DFT results

Calculations on rhombohedral Y<sub>2</sub>ZnTe [R-3m] (spin-orbit: if heavy) with the Boltzmann equation for a metal (on r2SCAN's electron-phonon coupling, with PBEsol's spin-orbit correction) yield a phonon contribution to the electrical resistivity at 300 K at the r2SCAN level, with any spin-orbit coupling (SOC) correction included of 49.63 micro-ohm cm, a smallest principal value of the phonon-limited resistivity tensor at 300 K of 43.31 micro-ohm cm, an electrical resistivity anisotropy ratio (max/min) of 1.62, an electron mean free path λ at 300 K (r2SCAN, with any SOC correction) of 4.7 nm, a τ<sub>Drude</sub> (300 K, r2SCAN, SOC-corrected where applicable) of 8.8 fs and a ρ(300 K) for 8 nm × 8 nm wire (r2SCAN, SOC-corrected where applicable) of 60.8 micro-ohm cm.

Calculations on cubic Sc<sub>3</sub>ZrN<sub>4</sub> [Pm-3m] (spin-orbit: if heavy) with phonons alone in r2SCAN, at 300 K yield a phonon contribution to the electrical resistivity at 300 K at the r2SCAN level, with any spin-orbit coupling (SOC) correction included of 11.75 micro-ohm cm and an electron mean free path λ at 300 K (r2SCAN, with any SOC correction) of 16.4 nm.